First-principles data

LaGa2N3 [Cmc21]
functional: at 0 K, r2SCAN
largest clamped Pockels coefficient r: 5.47 pm/V
largest clamped n³r over the permittivity along the field: 3.74 pm/V
clamped n³r in the best direction: 82.4 pm/V